Calculated properties

At the SG4 level, Sn₂Ge₃Si₃ in Cm, monoclinic shows an energy of mixing from Ge5Si3 and Sn5Si3 in the Cm structure of 13.24 meV/atom.